Computed values

Crystal  Space group  System  Functional  Remark  Result
CaIrZn3  Cmcm  -  DFT (r2SCAN)  -  electric field gradient V_zz at Ca -3.85 ×10²¹ V/m²; asymmetry parameter η of the Ca EFG tensor 0.11; magnitude of the Ca quadrupole coupling constant 3.80 MHz; highest NQR transition frequency for Ca 0.812 MHz
K2ScSi4O10F  I4/m  -  DFT (r2SCAN)  -  single-crystal elastic constant C16 2.2 GPa
BaSiP2  I-42d  -  r2SCAN+rVV10 shifted to the HSE06 gap  -  n(E ⊥ c) at 589 nm 3.53; index of refraction along c at a wavelength of 589 nm 3.11
Nb3W5  Im-3m  -  hybrid DFT (HSE06)  -  lowest zone-center optical phonon frequency (negative if imaginary) 147.5 cm-1
Ba3CaSi2  Ibam  K on Ba's site, site 4a at 0 0 0.25  r2SCAN with HSE06 band edges  -  (0/-1) charge transition level above the VBM 0.00 eV; (0/-1) charge transition level below the CBM 0.34 eV
BiOBr/HfSeS vdW heterojunction  -  -  r2SCAN+rVV10 with HSE06 band edges  -  conduction-band offset (BiOBr minus HfSeS) -0.0994 eV
Sr2NiAuSn4  Amm2  -  DFT (r2SCAN)  -  heat of formation -0.6 eV/atom
Ti4As3  I-43d  -  DFT (r2SCAN)  -  single-crystal elastic constant C11 277 GPa; single-crystal elastic constant C12 73.4 GPa; single-crystal elastic constant C44 64.4 GPa
WMo6  I4/mmm  -  PET-OMat-S (machine-learned potential)  -  bulk modulus B_0 254 GPa
MnGeO4  I4_1md  -  r2SCAN+U  -  formation energy relative to the convex hull 1 meV atom⁻¹; mass density 5.70 g/cc
BaDy2CoO5  Immm  -  r2SCAN+U  4f levels left out; 4f moments left out  linear pressure coefficient of E_g -26.9 meV/GPa; calculated slope of E_g versus the natural logarithm of volume 3.90 eV; calculated volume deformation potential of the minimum direct band gap 3.90 eV; fractional change in magnetic moment per fractional change in volume 0.06; bulk modulus −V(∂P/∂V) 145 GPa
CaCuO2  Cmmm  ε_biax = +3% in the (010) plane, all other strains zero  DFT (PBEsol)  -  density of states N(E) averaged over approximately E_F ± 0.2 eV 0.277 states/eV per atom; energy difference ΔE with respect to the unstrained lattice 18.02 meV atom⁻¹; average in-plane stress (tensile positive) 7.795 GPa